## PSI3 [P2_1/m]
optB86b-vdW results
formation energy from the elements: -0.01 eV atom⁻¹

## ScMgH4 [P4/mmm]
GGA-PBEsol results
resistivity ρ at 300 K: 16.4 uOhm cm

## PbCdSeTe [R3m], +0.8% uniaxial strain along [0001]
LDA results
calculated Eg: 0.00 eV

## BiPO4 [P21/m]
r2SCAN+rVV10 results
formation energy from the elements: -2.14 eV atom⁻¹
measured: BiPO4 (monoclinic, P21/c): formation enthalpy -1173 kJ/mol

## YFe4B4 [P42/nmc]
r²SCAN results
density ρ: 6.53 g/cc
energy above the lowest-energy combination of other phases: 134 meV/atom
E_coh: 5.54 eV atom⁻¹
electronic DOS g(EF): 0.55 per eV per atom

## γ-titanium aluminide [P4/mmm], superlattice, 1/1 stacking
GGA-PBE results
ρ × λ parallel to the c axis: 10.34 10⁻¹⁶ Ω m²

## GaBP2 [P-4m2], (001) biaxial strain, ε = -0.5%
GGA-PBEsol results
unit cell dimension a: 3.453 Å
c-axis length: 5.148 Å
density ρ: 3.854 g/cc
⟨dNN⟩: 2.097 Å
minimum distance from P to its nearest neighbors: 2.033 Å
longest P bond length in the first coordination shell: 2.287 Å

## palladium diselenide (010) surface [Pa-3], slab thickness = 12.5 Å
PET-OMat-S (machine-learned potential) results
surface energy: 0.20 J/m2

## Ba2NiTeO6 [R-3m]
r2SCAN+U results
density ρ: 6.61 g/cc
energy above the lowest-energy combination of other phases: -44 meV/atom

## NbS2I2 [C2/m]
HSE06+D3 results
calculated minimum direct band gap: 2.26 eV
density ρ: 5.08 g/cc
energy above the lowest-energy combination of other phases: -29 meV/atom

## BaPt2Al2 [I4/mmm], wavelength: 633, thickness: 10
PBEsol, for the best-conducting or the mean polarisation results
remark: above a zero of ε1 at 2.88 eV that is too damped to count
lowest plasmon energy ħω_p (highest-conductivity or averaged polarization): 11.94 eV

## Th2Pb [I4/mcm]
isotropic Eliashberg theory in PBEsol, with spin-orbit coupling results
isotropic Eliashberg Tc with SOC: 0.0 K